Cs2KIrO6 in Fm-3m / MACE-MPA-0 (machine-learned potential) / isotropic shear modulus μ (Hill approximation) 13.29 GPa / Young's modulus (Voigt–Reuss–Hill average) 35.21 GPa / elastic modulus C11 60.15 GPa / elastic modulus C12 20.19 GPa / elastic modulus C44 10.06 GPa / ν_H 0.325
Ge₄Ni₂TiZr in P4mm / MACE-MPA-0 (machine-learned potential) / isotropic shear modulus μ (Hill approximation) 66.97 GPa / Young's modulus (Voigt–Reuss–Hill average) 168.9 GPa / elastic modulus C11 202.2 GPa / elastic modulus C12 89.41 GPa / elastic modulus C13 90.95 GPa / elastic modulus C33 136.1 GPa
Ni₄Pt₇ in P1̄ / SevenNet-0 (machine-learned potential) / isotropic shear modulus μ (Hill approximation) 52.09 GPa / Young's modulus (Voigt–Reuss–Hill average) 145.6 GPa / ν_H 0.398 / isotropic aggregate V_P 4.228 km/s / transverse sound velocity v_t of the polycrystalline aggregate 1.740 km/s / Debye temperature from elastic wave velocities 243.0 K
Hg₆S₅Se in C222 / PET-OMat-S (machine-learned potential) / isotropic shear modulus μ (Hill approximation) 17.03 GPa / Young's modulus (Voigt–Reuss–Hill average) 45.66 GPa / ν_H 0.340 / isotropic aggregate V_P 3.119 km/s / transverse sound velocity v_t of the polycrystalline aggregate 1.535 km/s / Debye temperature from elastic wave velocities 169.7 K
MoN₃Y in Ama2 / PET-MAD-S 1.6 (machine-learned potential) / isotropic shear modulus μ (Hill approximation) 61.14 GPa / Young's modulus (Voigt–Reuss–Hill average) 159.8 GPa / ν_H 0.306 / isotropic aggregate V_P 6.541 km/s / transverse sound velocity v_t of the polycrystalline aggregate 3.456 km/s / Debye temperature from elastic wave velocities 469.4 K
F₆LiSb in Fm3̄m / PBEsol / isotropic shear modulus μ (Hill approximation) 16.40 GPa / Young's modulus (Voigt–Reuss–Hill average) 42.12 GPa / elastic modulus C11 60.72 GPa / elastic modulus C12 18.39 GPa / elastic modulus C44 13.82 GPa
Al₄As₄GaInN₂ in C2/m / PET-OMat-S (machine-learned potential) / isotropic shear modulus μ (Hill approximation) 41.71 GPa / Young's modulus (Voigt–Reuss–Hill average) 108.8 GPa / ν_H 0.304 / isotropic aggregate V_P 5.215 km/s / transverse sound velocity v_t of the polycrystalline aggregate 2.768 km/s / Debye temperature from elastic wave velocities 367.3 K
BaGaGeSr in Amm2 / PET-OMat-S (machine-learned potential) / isotropic shear modulus μ (Hill approximation) 17.81 GPa / Young's modulus (Voigt–Reuss–Hill average) 43.58 GPa / ν_H 0.224 / isotropic aggregate V_P 3.297 km/s / transverse sound velocity v_t of the polycrystalline aggregate 1.967 km/s / Debye temperature from elastic wave velocities 201.8 K